DFT results

r²SCAN+U run on MgFeSiO4 (space group Pnma), at 600 kelvin finished: a-axis lattice thermal conductivity = 2.1 W m-1 K-1, lattice thermal conductivity along the b axis = 4.5 W m-1 K-1, κ_L,c = 4.3 W m-1 K-1
r2SCAN run on AuSbO4 (space group Cc), at 300 kelvin finished: a-axis lattice thermal conductivity = 8.6 W m-1 K-1, lattice thermal conductivity along the b axis = 7.0 W m-1 K-1, κ_L,c = 14 W m-1 K-1
r²SCAN+rVV10 run on BaAu2SnS4 (space group C222_1), at 600 kelvin finished: phonon thermal conductivity = 0.64 W m-1 K-1, phonon thermal conductivity of the isotopically pure crystal = 0.65 W m-1 K-1, phonon thermal conductivity for a grain size of 100 nm = 0.54 W m-1 K-1, lattice component of thermal diffusivity = 0.40 mm²/s, C_V per unit volume = 1.61 MJ/(m³ K), heat-capacity-weighted phonon–phonon linewidth in per cent of frequency = 5.7
r2SCAN run on Cu3V2O8 (space group P2_1/c), at 300 kelvin finished: a-axis lattice thermal conductivity = 7.1 W m-1 K-1, lattice thermal conductivity along the b axis = 7.5 W m-1 K-1, κ_L,c = 4.2 W m-1 K-1